DFT results

compound  space group  method  calculated optical absorption onset relative to Eg [eV]  direct-transition absorption onset at α = 10 × 10⁴ cm⁻¹ [eV]  direct contribution to the absorption coefficient at 589 nm [per μm]  ideal solar cell efficiency for a 0.5 μm thick absorber with direct absorption only [%]
Na5TlSn3 intermetallic  P21/c  r2SCAN shifted to the HSE06 gap + spin-orbit coupling  0.19  1.08  64  11.7
cobalt palladium oxide (CoPd2O6)  P-31m  r2SCAN+U+rVV10 shifted to the HSE06 gap  0.09  2.72  0.00  10.1
lead europium iodide (Pb3EuI8)  R-3m  r2SCAN+rVV10 shifted to the HSE06 gap  0.57  5.09  0.00  6.2
K2PuSbS4  P2/m  r2SCAN+rVV10 shifted to the HSE06 gap  0.41  3.06  0.015  11.3
C13H17NO3SSe2  P-1  r2SCAN+rVV10 shifted to the HSE06 gap  0.03  5.08  0.00  5.4
sodium lead ruthenium oxide (Na2PbRu3O8)  R3m  r2SCAN shifted to the HSE06 gap  0.18  1.53  30  28.7
gadolinium copper oxide (GdCu2O4)  I41/a  r2SCAN shifted to the HSE06 gap  0.05  1.94  15  21.4
HgScCl3  R-3  r2SCAN+rVV10 shifted to the HSE06 gap  0.75  4.39  0.70  12.3